Simulation summary

Ru$_{2}$Si/Si(110) Schottky junction, with Er segregated at the interface / DFT (r2SCAN) / interfacial energy: -0.78 J/m^2
LaYInSn [#38] / DFT (r2SCAN) / magnetisation μ$_{0M}$: 0.056 T / spin polarization at the Fermi level: -1 %
LiHg$_{2}$TlTe$_{4}$ [#121] / DFT (PBEsol) (remark: without LO-TO splitting) / ω$_{max}$(Γ): 331 cm⁻¹
Sr4Mn3O10 [I4/mmm] / hybrid DFT (HSE06) / largest absolute integrated magnetization in any Mn atomic sphere: 2.57 μ_B
ScPd$_{3}$Au$_{2}$ [#65] / DFT (r2SCAN) / elastic modulus c$_{11}$: 207 GPa / elastic modulus c$_{12}$: 128 GPa / elastic modulus c$_{13}$: 141 GPa / elastic modulus c$_{22}$: 216 GPa / elastic modulus c$_{23}$: 129 GPa / elastic modulus c$_{33}$: 214 GPa
BaBeSiO$_{4}$ [#8] / DFT (r2SCAN) (remark: without LO-TO splitting) / ω$_{max}$(Γ): 977 cm⁻¹
Ba$_{7}$Fe(BO$_{3}$)$_{6}$ [#148] / r²SCAN+U / pressure shift rate of the highest-frequency vibrational mode: 4.2 cm-1/GPa / −d ln ω$_{max}$/d ln V: 0.22 / minimum mode Grüneisen parameter for frequencies at or above 50 cm-1: -0.3 / bulk modulus: 65 GPa
Ru$_{2}$I$_{5}$Br [#38] / r²SCAN+rVV10 / magnitude of C$_{Q}$(Br): 323 MHz / position of the highest-frequency peak in the bromine NQR spectrum: 162 MHz